Formula & Symmetry & Case & Theory & Result \\
\hline
VTiMgO4 & P4_122, No. 91 & - & r²SCAN+U with independent particles and r²SCAN+U's gap & spread of the onset of absorption between polarisations 0.03 eV; electronic permittivity by independent particles 6.90; absorption coefficient at 589 nm 5.20 per μm; limiting solar efficiency of a film 30 nm thick 15.4 % \\
V2FeO6 & C2/m, No. 12 & - & r²SCAN+U with independent particles and r²SCAN+U's gap & spread of the onset of absorption between polarisations 0.85 eV; electronic permittivity by independent particles 6.36; absorption coefficient at 589 nm 1.51 per μm; limiting solar efficiency of a film 50 nm thick 6.8 % \\
Sr2Al2O5 & Pbca & gap: HSE06, wavelength: 589, thickness: 500 & r²SCAN with independent particles and HSE06's gap & spread of the onset of absorption between polarisations 0.16 eV; absorption coefficient at 589 nm 0.00 per μm; limiting solar efficiency of a film 500 nm thick 0.0 %; electronic permittivity by independent particles 2.91; Abbe number 56.1 \\
NiTeO4 & P2_1/c, No. 14 & - & r²SCAN+U with independent particles and r²SCAN+U's gap & spread of the onset of absorption between polarisations 0.54 eV; electronic permittivity by independent particles 4.68; absorption coefficient at 589 nm 0.18 per μm; limiting solar efficiency of a film 30 nm thick 2.75 % \\